Computed values

Formula, Space group, Method, Result
K₂AuBr₂Cl₂, Fmmm, r2SCAN+rVV10, separation of the two highest valence bands in the VBM spin channel 1.28 eV
KMnCrF₆, P3̄1c, r2SCAN+U, separation of the two highest valence bands in the VBM spin channel 0.00 eV; energy distance to the opposite-spin VBM 2.96 eV
C₁₂H₁₂N₂O₁₆Yb₂, P1̄, r2SCAN+rVV10, separation of the two highest valence bands in the VBM spin channel 0.02 eV
Fe₂NbBr₈, C2/m, r2SCAN+U+rVV10, separation of the two highest valence bands in the VBM spin channel 0.57 eV
AgFeP2O7, P21/c, r2SCAN+U, separation of the two highest valence bands in the VBM spin channel 0.00 eV
Ba₄HfRu₃O₁₂, R3̄m, DFT-r2SCAN, separation of the two highest valence bands in the VBM spin channel 0.00 eV
SrIn2USe4, P2/m, r2SCAN+rVV10, separation of the two highest valence bands in the VBM spin channel 0.00 eV
Ba₆ZnCo₅Si₆O₂₄, P1, r2SCAN+U, separation of the two highest valence bands in the VBM spin channel 0.00 eV; energy distance to the opposite-spin VBM 0.03 eV
Cs₂U₂O₅F₂, C2/m, r2SCAN+U, separation of the two highest valence bands in the VBM spin channel 1.09 eV
FeVO₃, P2₁/c, r2SCAN+U, separation of the two highest valence bands in the VBM spin channel 0.00 eV
CdCr₂SnO₆, R3, r2SCAN+U, separation of the two highest valence bands in the VBM spin channel 0.09 eV
Tl₂AgU₂Te₆, C2/m, r2SCAN+rVV10, separation of the two highest valence bands in the VBM spin channel 0.16 eV
BaNi(SeO3)2, Pnma, r2SCAN+U, separation of the two highest valence bands in the VBM spin channel 0.00 eV
Ba2CuMnAl2F14, C2/c, r2SCAN+U, separation of the two highest valence bands in the VBM spin channel 0.00 eV; energy distance to the opposite-spin VBM 0.79 eV
Ba₂CeNiO₅, Cmc2₁, r2SCAN+U, separation of the two highest valence bands in the VBM spin channel 0.00 eV
Pa₃PuN₇, Cmcm, DFT-r2SCAN, separation of the two highest valence bands in the VBM spin channel 0.11 eV